According to HSE06+MBD-FI, 2H-WS2 (P63/mmc, no. 194) (scheme: MBD-FI, parts: layers) has an exfoliation energy E_exf from HSE06 with the MBD-FI dispersion correction of 18.5 meV Å⁻². According to SevenNet-0 (machine-learned potential), orthorhombic AlCoIrNi (Pmmm, no. 47) (remark: doubtful: it relaxed to a cell whose proportions differ from the given one's by over 8%) has a frequency of the lowest Γ-point optical mode (negative values denote imaginary frequencies) of 102.5 1/cm.